Crystal; Symmetry; Method; Result; lab value
Ga₂TeS₂; I4₁md; HSE06 hybrid DFT; "electronic permittivity 5.77; refractive index 2.40; birefringence 0.070; reflectance below the gap 0.170; electronic polarisability 18.6 Å³ per formula unit"; -
EuMnSbF; P4/nmm; PBEsol+U; "electronic permittivity 8.38; ionic permittivity 8.02; refractive index 2.90; birefringence 0.592; reflectance below the gap 0.237; electronic polarisability 14.9 Å³ per formula unit"; -
melilite-type Sr₂MgSi₂O₇; -; r2SCAN meta-GGA; "electronic permittivity 2.71; ionic permittivity 5.12; refractive index 1.65; birefringence 0.013; reflectance below the gap 0.060; electronic polarisability 14.4 Å³ per formula unit"; -
alpha-PbO; P4/nmm; HSE06 hybrid DFT; "electronic permittivity 5.76; refractive index 2.40; birefringence 0.099; reflectance below the gap 0.170; electronic polarisability 5.81 Å³ per formula unit"; refractive index 2.61 (litharge), size of the birefringence 0.13 (litharge, at 671 nm, ordinary minus extraordinary index, Li light)
Ba₂CdUO₆; Fm3̄m; HSE06 hybrid DFT; "electronic permittivity 4.05; refractive index 2.01; birefringence 0.000; reflectance below the gap 0.113; electronic polarisability 19.5 Å³ per formula unit"; -
beta-MnB₄O₇; -; r2SCAN+U and HSE06; "electronic permittivity 3.08; ionic permittivity 5.16; refractive index 1.75; birefringence 0.033; reflectance below the gap 0.075; electronic polarisability 9.17 Å³ per formula unit"; -
CdCN₂; R3̄m; HSEsol; "electronic permittivity 4.05; lowest optical vibration at Γ 193 cm⁻¹; highest vibration at Γ, with the longitudinal shift 2276 cm⁻¹"; -
K₂U₂O₇; P2₁/c; r2SCAN meta-GGA; "electronic permittivity 3.78; refractive index 1.95; birefringence 0.307; reflectance below the gap 0.103; electronic polarisability 21.2 Å³ per formula unit; highest polar longitudinal frequency 876 cm-1"; -
SrMgZn₂O₄; Pmn2₁; r2SCAN meta-GGA; "electronic permittivity 3.60; lowest optical vibration at Γ 81 cm⁻¹; highest vibration at Γ, with the longitudinal shift 629 cm⁻¹; mean frequency of the polar vibrations 299 cm⁻¹"; -
Ga₃SiCN₃; Pm; HSE06 hybrid DFT; "electronic permittivity 5.39; refractive index 2.32; birefringence 0.040; reflectance below the gap 0.158; electronic polarisability 12.5 Å³ per formula unit"; -
Sr₄Mn₃O₈Cl₂; I4/mmm; r2SCAN+U and HSE06; "electronic permittivity 4.70; ionic permittivity 13.7; refractive index 2.17; birefringence 0.081; reflectance below the gap 0.136; electronic polarisability 31.8 Å³ per formula unit"; -
BaLa2Cr2O7; I4/mmm; HSE06 hybrid DFT; "electronic permittivity 4.71; refractive index 2.17; birefringence 0.046; reflectance below the gap 0.136; electronic polarisability 20.8 Å³ per formula unit"; -